(InₓLu₁₋ₓ)₂O₃ (x = 0.75) in #206, randomly substituted solid solution
functional: r2SCAN
heat of mixing: 18.6 meV/atom
regular solution parameter Ω: 0.248 eV per shared site
ρ_calc: 7.67 g/cm3
excess volume over the linear Vegard interpolation between end members: 0.3 %